K3BiF8 (space group C2/c, No. 15) by DFT-r2SCAN => V/N 16.6 Å^3/atom
BiTi4S8 (space group C2) by DFT-r2SCAN => elastic constant C44 22.9 GPa, elastic constant C55 26.2 GPa, elastic constant C66 44.7 GPa, elastic constant C15 8.9 GPa, elastic constant C25 -6.9 GPa, elastic constant C35 -0.6 GPa
hexagonal gadolinium oxide (space group P-3m1, No. 164), -1.2% biaxial strain in the (10-10) plane by DFT-PBEsol => lowest q = 0 optical phonon frequency ν_opt (minus sign if imaginary) 105.2 cm-1
WSe2 (tungsten diselenide) (space group P-6m2, No. 187), +3% biaxial strain in the (0001) plane by HSE06+D3 => cell length a 3.364 angstrom, c-axis lattice parameter 20.08 angstrom, crystal density 8.650 g/cm3, avg. NN distance r_NN 2.535 angstrom, d_min(W–first shell) 2.535 angstrom, maximum distance from W to its first-shell neighbors 2.535 angstrom; vs measured: unstrained WSe2 (2H, P63/mmc): density = 9.35 g/cm³
Zn2Be11S12 (space group C2) by DFT-r2SCAN => crystal density 2.69 g/cm3, decomposition energy ΔE_d (compound minus competing phases) 45 meV atom⁻¹, cohesion energy 4.32 eV per atom
tetragonal tin dioxide (100)/tetragonal magnesium fluoride (110) by r²SCAN+rVV10 => work of separation 0.648 J m⁻², shortest interatomic distance across the interface 1.97 angstrom, dipole-induced potential shift at the interface -0.196 eV
Ba3TaP4 (space group Pnma) by r²SCAN+rVV10 => crystal density 5.16 g/cm3
Fe2InN (space group P63/mmc) by v2-sregTM => magnetization M 0.43 μ_B/atom